DFT results

r2SCAN meta-GGA run on Pd9Ti2Zr (P4/mmm, No. 123) finished: per-atom electron population of the occupied Zr(4d) states = 2.8, DOS-weighted average of E − EF over occupied Zr 4d states = -3.89 eV, per-atom electron population of the occupied Ti(3d) states = 2.7, DOS-weighted average of E − EF over occupied Ti 3d states = -3.13 eV, per-atom electron population of the occupied Pd(4d) states = 9.3, DOS-weighted average of E − EF over occupied Pd 4d states = -3.91 eV
HSE06 hybrid DFT run on Ba3Te2F2 (C2/m) finished: theoretical direct band gap = 2.89 eV, theoretical band gap with SOC = 2.44 eV, theoretical direct band gap with SOC = 2.68 eV
r2SCAN + SOC run on PdMg2O4 (Imma, No. 74), p-type transport (remark: The undoped crystal's own electrons and holes change the coefficient by 10 μV/K or more up to 10¹⁹ per cm³ at 900 K, and the second set's often at heavier doping and lower temperature too. Those values hang on the gap, and on giving electrons and holes the same relaxation time. r2SCAN usually makes a gap too narrow. HSE06 gives these bands a gap of 2.47 eV) finished: Seebeck coefficient α for a doping density of 1e+18/cm³ at room temperature = 614 μV K⁻¹, Seebeck coefficient α for a doping density of 1e+19/cm³ at room temperature = 417 μV K⁻¹, Seebeck coefficient α for a doping density of 1e+20/cm³ at room temperature = 227 μV K⁻¹, Seebeck coefficient α for a doping density of 1e+21/cm³ at room temperature = 91 μV K⁻¹
r2SCAN+rVV10 run on C18H12N2NiO4 (C2/m, No. 12) finished: effective mass of electrons = 3.00 mₑ
r2SCAN + SOC run on PtCoSc2 (P4/mmm, No. 123) finished: orbital moment μL of Sc for spins parallel to the c axis = -0.002 μ_B, orbital moment μL of Co for spins parallel to the c axis = 0.045 μ_B, orbital moment μL of Pt for spins parallel to the c axis = 0.005 μ_B, mL(Co) with spins along the a direction = 0.046 μ_B, mL(Pt) with spins along the a direction = 0.022 μ_B
r2SCAN+rVV10 run on Fm-3m VN(100) on Pnma BaCu2Se2(100) (remark: this method failed a lab check: work of separation) finished: work of separation = 1.26 J m-2
DFT (PBEsol) run on Fe5ZrB2 (Immm, No. 71), moments aligned ferromagnetically finished: electronic density of states near the Fermi level (within about 0.2 eV) = 0.691 states/eV per atom, DOS spin polarization near EF = -25.55 %, largest local spin magnetic moment μ_spin = 1.853 μ_B
r2SCAN meta-GGA run on Au4Sc2YSi4 (Immm, No. 71) finished: second-order elastic constant C44 = 57.6 GPa, second-order elastic constant C55 = 46.8 GPa, second-order elastic constant C66 = 76.5 GPa
PET-OMAD-S (machine-learned potential) run on beta-WP2, (001)-plane biaxial strain: +2% finished: lowest Γ-point phonon frequency excluding acoustic modes (imaginary reported as negative) = 141.7 1/cm
r2SCAN meta-GGA run on Al5TaTi2 (Pmmm, No. 47) finished: resistivity ρ at 300 K = 13.0 uOhm cm
r2SCAN meta-GGA run on Ni2BiO4 (Fd-3m, No. 227) finished: closest Ni–O contact distance = 2.05 Å, closest Bi–O contact distance = 2.14 Å
r2SCAN meta-GGA run on FeGa (R-3m) (remark: without LO-TO splitting) finished: ω_max(Γ) = 300 1/cm
r2SCAN meta-GGA run on a-Fe-Co-Hf (21 at.% Co and 20 at.% Hf, balance Fe) (remark: a learned potential made the glass; this method failed its lab check) finished: phonon thermal conductivity at room temperature = 0.60 W/m-K
r2SCAN meta-GGA run on YMgRu (P21/c), 99Ru Mössbauer spectrum finished: δIS (Ru, rel. to Ru metal) = 0.14 mm/s, Mössbauer quadrupole coupling of ruthenium = 0.34 mm/s, Ru-site Vzz = 4.34 ×10²¹ V/m², EFG asymmetry parameter η at the Ru site = 0.37
r2SCAN meta-GGA run on C12H18BaN8O10 (C2, No. 5) (remark: signs depend on the cell's orientation) finished: second-order nonlinear coefficient d16 = -0.51 pm/V, second-order nonlinear coefficient d23 = 0.33 pm/V, second-order nonlinear coefficient d14 = 0.11 pm/V, second-order nonlinear coefficient d22 = 0.01 pm/V
DFT (PBEsol) run on TiZrN2 (Pmmn, No. 59) finished: resistivity ρ at 300 K = 20.1 uOhm cm
HSE06 + SOC run on KH2PO4 (P-1, No. 2), p-type transport (remark: The holes are so heavy that they may hop rather than move in bands, which the calculation assumes) finished: Seebeck coefficient α for a doping density of 1e+18/cm³ at 600 K = 776 μV K⁻¹, Seebeck coefficient α for a doping density of 1e+19/cm³ at 600 K = 578 μV K⁻¹, Seebeck coefficient α for a doping density of 1e+20/cm³ at 600 K = 379 μV K⁻¹, Seebeck coefficient α for a doping density of 1e+21/cm³ at 600 K = 178 μV K⁻¹
HSE06 hybrid DFT run on t-HfO2, Ni-for-Hf substitution (remark: further charges may be stable) finished: double acceptor level (−2/−1) above Ev = 1.64 eV, double acceptor level (−2/−1) below Ec = 4.72 eV, triple acceptor level (−3/−2) above Ev = 4.72 eV, triple acceptor level (−3/−2) below Ec = 1.64 eV, transition level (−4/−3) above Ev = 5.46 eV, transition level (−4/−3) below Ec = 0.91 eV
HSEsol run on SnAg3Ba (Fmm2, No. 42) finished: V/N = 25.4 Å³/atom
r2SCAN+rVV10 run on IrNi3Te8 (C2/m, No. 12) finished: exfoliation energy normalised by in-plane area = 35.8 meV Å⁻², exfoliation energy = 156 meV atom⁻¹, monolayer DOS at EF = 0.20 per eV per atom, Φ_monolayer = 4.84 eV, layer thickness between outermost atomic planes = 2.81 Å
DFT (PBEsol) run on Pt6Nb2TaMg3 (Cmmm, No. 65) finished: V/N = 15.6 Å³/atom
r2SCAN meta-GGA run on Ti3CSe3 (P2_1/m, No. 11) finished: dip position in the reflection spectrum = 430 nm, dip reflectance = 36 %
r2SCAN meta-GGA run on Ca5In4Ge (P4/mmm) finished: N(EF) = 0.42 per eV per atom
r2SCAN meta-GGA run on Zr5Ru (C2/m) finished: volume-normalized absorption cross section of a small nanosphere in water (400–700 nm) = 13 μm²/μm³, volume-normalized absorption cross section of a small nanosphere in water (700–1350 nm) = 4.9 μm²/μm³
r2SCAN+U+rVV10 run on MnAg2TlCl6 (P1, No. 1) finished: average QTAIM charge of Tl = 0.77 e, average QTAIM charge of Ag = 0.74 e, average QTAIM charge of Mn = 1.47 e, average QTAIM charge of Cl = -0.62 e
r2SCAN+rVV10 shifted to the HSE06 gap run on Ca2GeS4 (Fddd, No. 70) finished: na(589 nm) = 2.25, index of refraction along b at a wavelength of 589 nm = 2.27, n (E ∥ c, λ = 589 nm) = 2.20
r2SCAN+rVV10 shifted to the HSE06 gap run on LaNaSe2 (R-3m, No. 166) finished: direct-transition absorption onset at α = 1 × 10⁴ cm⁻¹ = 3.41 eV, theoretical absorption edge offset above Eg = 0.60 eV, direct-transition absorption onset at α = 10 × 10⁴ cm⁻¹ = 3.45 eV, absorption coefficient at 589 nm from direct transitions = 0.00 per μm, ideal solar conversion efficiency of a 0.5 micron thick PV cell without phonon-assisted absorption = 1.3 %
r2SCAN meta-GGA run on Cu2Zr (I4/mmm, No. 139) finished: CIE 1976 lightness = 78, colour parameter a* = 3, CIE b* = 5, CIELAB chroma C* = 6
r2SCAN meta-GGA run on LuGaO3 (P63cm) finished: per-atom electron population of the occupied Lu(5d) states = 1.2, band center ε_5d − E_VBM of occupied Lu states = -2.60 eV, per-atom electron population of the occupied Lu(4f) states = 14, band center ε_4f − E_VBM of occupied Lu states = -1.32 eV, per-atom electron population of the occupied Ga(4s) states = 0.5, band center ε_4s − E_VBM of occupied Ga states = -5.57 eV
r2SCAN+rVV10 run on S (Cc, No. 9) finished: E_hull = 84 meV atom⁻¹, cohesive energy Ec = 2.99 eV per atom, crystal density = 1.78 g/cm^3; vs experimental value: S (Fddd): cohesive energy 279 kJ/mol (enthalpy of atomization); S (S8 molecular solid, Fddd): density 2.07 g/cm³ (298 K)
HSE06+D3(BJ) run on CoLiCl3 (Cmc2_1, No. 36), moments aligned ferromagnetically finished: largest local spin magnetic moment μ_spin = 2.644 μ_B
r2SCAN with HSE06 band edges run on MgSrSbF (P4/nmm, No. 129), Mg monovacancy, growth conditions giving the lowest defect formation energy (remark: further charges may be stable) finished: formation energy at the VBM for charge state +2 = 1.48 eV, formation energy at the VBM for charge state 0 = 1.80 eV, formation energy at the VBM for charge state -2 = 2.46 eV